Computed values

r²SCAN+U predicts that Ba2Fe3HO22P6 (space group P-1, triclinic) has a volume of the conventional unit cell of 435.5 Å³ and a number of formula units Z of 1. CHGNet 0.3.0+D3(BJ) (machine-learned potential) predicts that As2In3N (space group I-4m2, tetragonal) (remark: doubtful: it relaxed to a cell whose proportions differ from the given one's by over 8%) has a volume of the conventional unit cell (Z = 2) of 281.0 Å³.